Calculated properties

Within HSEsol, Ba2Sb2Te5 [P212121] is found to have a formation energy of -0.92 eV per atom.
As measured, TeZn (zincblende, F-43m) has a hole mass of 0.65 m_e. TeZn [P4_2/mnm] was studied in r²SCAN+rVV10, where its electron density of states mass equals 0.17 m_e, its effective density of conduction states at 300 K equals 1.7e+18 per cm³, its distance to the next conduction band equals 0.00 eV, its hole mass equals 0.79 m_e, its hole density of states mass equals 1.5 m_e and its effective density of valence states at 300 K equals 4.6e+19 per cm³.